{"formula": "C49 HfGe2", "case": "uniaxial [001] strain of +2%", "xc": "r2SCAN", "N(E) within ~0.2 eV of EF [states/eV per atom]": 0.252, "ΔE vs. the undeformed cell [meV per atom]": 4.108, "uniaxial stress (+ tensile, − compressive) [GPa]": 3.658}
{"formula": "TiNiCuAl", "sg": "F-43m", "xc": "HSE06", "N(E) within ~0.2 eV of EF [states/eV per atom]": 0.316, "mean carrier speed at the Fermi energy [10⁵ m/s]": 4.411}
{"formula": "tetragonal Zr2SiAsTe2", "sg": "P-4m2", "case": "+2.25% biaxial strain in (001), no Poisson relaxation", "xc": "BEEF-vdW", "N(E) within ~0.2 eV of EF [states/eV per atom]": 0.251, "ΔE vs. the undeformed cell [meV per atom]": 12.52, "average in-plane stress (σxx + σyy)/2 (tensile > 0) [GPa]": 3.597}
{"formula": "tetragonal Au2NiIn", "sg": "I4/mmm", "xc": "HSE06", "N(E) within ~0.2 eV of EF [states/eV per atom]": 0.332, "mean carrier speed at the Fermi energy [10⁵ m/s]": 11.27}